Computed values

According to HSEsol, Cs2HfCl6 (Fm-3m) has a unit cell volume of 1126 Å³, a number of formula units Z of 4 and a volume per atom of 31.29 Å³.